Crystal	Symmetry	Method	Electron-phonon coupling parameter λel-ph
Zr6MoBi2	P-62m, #189	linear response in PBEsol	0.52
YRhGeH	P4/nmm, #129	linear response in PBEsol	0.44
NaCuH3	Pm-3m, #221	linear response in PBEsol	0.45
HfTaNb4	P-3m1	linear response in PBEsol	1.35